Computed values

With r2SCAN+rVV10, we obtain for KSbTe2 in R-3m a unit cell volume (hexagonal axes, 12 atoms) of 420.6 Å³ and a volume per atom of 35.05 Å³.
Calculations on infinite-layer CaFeO₂ in P4/mmm with MACE-MPA-0 (machine-learned potential) yield a unit cell volume (4 atoms) of 52.08 Å³.